First-principles data

We ran r2SCAN, quasi-harmonic to first order, at constant pressure, with the electrons' part, if any on NaV3O6 (P63/m) and found that its heat capacity at constant pressure at 300 K by r2SCAN is 199 J/(mol K).
We ran PBEsol+DMFT on tetragonal RuCo₄ (I4/m) and found that its electronic heat capacity coefficient γ is 43.795 mJ/(mol K²).
When rhombohedral LaNiZnGa (R3m) is calculated with PBEsol+DMFT, the electronic heat capacity coefficient γ is 11.036 mJ/(mol K²).
When B27-titanium monoboride (TiB) is calculated with PBEsol+DMFT, the electronic heat capacity coefficient γ is 2.674 mJ/(mol K²). Measurements on it find a Sommerfeld coefficient of 2.96 mJ/(mol K²).
We ran r2SCAN+rVV10 on monoclinic CaY₅As₆ (C2/m) and found that its energy above hull is 33 meV/atom, its cohesive energy is 5.23 eV/atom, its states at Fermi level is 0.22 per eV per atom, its unenhanced Sommerfeld coefficient is 6.2 mJ/(mol K²) and its density is 5.23 g/cm³.
When monoclinic LaCrO₄ (lanthanum chromate(V)) (P2₁/c) is calculated with r2SCAN+U, the vibrational entropy (50 K) is 10.8 J/(mol K), the vibrational entropy (100 K) is 37.8 J/(mol K), the vibrational entropy (200 K) is 90.0 J/(mol K), the vibrational entropy (298 K) is 132.0 J/(mol K), the vibrational entropy (600 K) is 220.8 J/(mol K) and the vibrational entropy (1000 K) is 292.8 J/(mol K).
When cubic LaPd₃Se₄ (Pm3̄n) is calculated with r2SCAN, harmonic, the ratio of the lowest phonon gap's upper edge to its lower (1 if there is no gap) by r2SCAN is 1, the zero-point energy by r2SCAN is 25.6 meV per atom and the vibrational entropy at 298 K by r2SCAN is 311.2 J/(mol K).
We ran r2SCAN+U on orthorhombic UNp₂F₁₁ (Ibam) and found that its energy above hull is 66 meV/atom, its states at Fermi level is 0.37 per eV per atom, its unenhanced Sommerfeld coefficient is 12.2 mJ/(mol K²), its density is 6.13 g/cm³ and its states at Fermi level with spin-orbit coupling is 0.39 per eV per atom.
We ran PBEsol+DMFT on tetragonal Ni₅AlAs (P4/mmm) and found that its electronic heat capacity coefficient γ is 3.206 mJ/(mol K²).
We ran r2SCAN meta-GGA on NaZr2F8 (C2/m) and found that its energy above hull is 48 meV/atom, its cohesive energy is 5.52 eV/atom, its states at Fermi level is 0.29 per eV per atom, its unenhanced Sommerfeld coefficient is 7.6 mJ/(mol K²) and its density is 4.55 g/cm³.
When the (0001) facet of hexagonal NiSe (nickel monoselenide) (P6₃/m) (t_film = 5.6 Å) is calculated with PBEsol+DMFT, the electronic heat capacity coefficient γ is 5.916 mJ/(mol K²).
We ran PBEsol+DMFT on orthorhombic Pd₃Ag (Pmm2) and found that its electronic heat capacity coefficient γ is 12.676 mJ/(mol K²).
When orthorhombic AuAl₅Si₄ (Pmm2) is calculated with PET-MAD, harmonic, at constant volume, on a structure that the potential relaxed and DFT didn't, the harmonic heat capacity at 298 K by a learned potential is 216 J/(mol K).
We ran r2SCAN meta-GGA on orthorhombic Ba₂Au₃Ga₅ (Ibam) and found that its energy above hull is 7 meV/atom, its cohesive energy is 3.46 eV/atom, its states at Fermi level is 0.45 per eV per atom, its unenhanced Sommerfeld coefficient is 10.5 mJ/(mol K²), its density is 8.91 g/cm³ and its formation energy with spin-orbit coupling is -0.616 eV/atom.
When monoclinic Mg₈Ir₂Ag (C2/m) is calculated with r2SCAN meta-GGA, the energy above hull is 44 meV/atom, the cohesive energy is 3.06 eV/atom, the states at Fermi level is 0.33 per eV per atom, the unenhanced Sommerfeld coefficient is 8.6 mJ/(mol K²), the density is 5.68 g/cm³ and the formation energy with spin-orbit coupling is -0.245 eV/atom.
When orthorhombic Ba₂Ag₅Ga₅ (Amm2) is calculated with r2SCAN meta-GGA, the energy above hull is 31 meV/atom, the cohesive energy is 3.02 eV/atom, the states at Fermi level is 0.33 per eV per atom, the unenhanced Sommerfeld coefficient is 9.4 mJ/(mol K²) and the density is 7.30 g/cm³.
When tetragonal AgCu₂VSe₄ (P4̄2m) is calculated with r2SCAN meta-GGA, the vibrational entropy (50 K) is 43.2 J/(mol K), the vibrational entropy (100 K) is 110.4 J/(mol K), the vibrational entropy (200 K) is 216.8 J/(mol K), the vibrational entropy (298 K) is 288.8 J/(mol K), the vibrational entropy (600 K) is 423.2 J/(mol K) and the vibrational entropy (1000 K) is 524.0 J/(mol K).
When monoclinic Ag₄AuZn₁₀ (C2/m) is calculated with r2SCAN meta-GGA, the energy above hull is 84 meV/atom, the cohesive energy is 1.97 eV/atom, the states at Fermi level is 0.29 per eV per atom, the unenhanced Sommerfeld coefficient is 10.1 mJ/(mol K²), the density is 8.78 g/cm³ and the formation energy with spin-orbit coupling is -0.003 eV/atom.
We ran r2SCAN meta-GGA on orthorhombic Ti₂Pd₃ (Cmcm) and found that its vibrational entropy (50 K) is 19.5 J/(mol K), its vibrational entropy (100 K) is 62.0 J/(mol K), its vibrational entropy (200 K) is 131.0 J/(mol K), its vibrational entropy (298 K) is 177.0 J/(mol K), its vibrational entropy (600 K) is 261.5 J/(mol K) and its vibrational entropy (1000 K) is 325.0 J/(mol K).
When cubic ordered Ca₂Ga₀.₅Al₀.₅ (F4̄3m) is calculated with r2SCAN meta-GGA, the energy above hull is 39 meV/atom, the cohesive energy is 2.74 eV/atom, the states at Fermi level is 0.34 per eV per atom, the unenhanced Sommerfeld coefficient is 2.40 mJ/(mol K²) and the density is 2.31 g/cm³.
We ran PBEsol+DMFT on VFe3 (I4/mmm) and found that its electronic heat capacity coefficient γ is 71.60 mJ/(mol K²).
When orthorhombic SrLaVO₄ (Cmcm) is calculated with PBEsol+DMFT, the electronic heat capacity coefficient γ is 53.172 mJ/(mol K²).
We ran DFT (PBEsol) on tetragonal IrCu (P4/nmm) and found that its lowest optical phonon at the zone centre (negative if imaginary) is 121.1 cm⁻¹, its mean linear thermal expansion coefficient at 300 K is 8.533 10⁻⁶/K, its mean Grüneisen parameter at 300 K is 1.953, its heat capacity at constant pressure at 300 K is 49.00 J/(mol K) and its entropy at 298.15 K is 67.18 J/(mol K).
When Ti12PtAl3 (P4/mmm) is calculated with r2SCAN meta-GGA, the energy above hull is 66 meV/atom, the cohesive energy is 4.87 eV/atom, the states at Fermi level is 1.04 per eV per atom, the unenhanced Sommerfeld coefficient is 39.0 mJ/(mol K²), the density is 5.37 g/cm³ and the formation energy with spin-orbit coupling is -0.330 eV/atom.